Calculated properties

According to MPB, on r2SCAN with the gap of HSE06, GaS [R3m] has a minimum center-to-center spacing of two waveguides at a wavelength of 1550 nm of 1586 nm.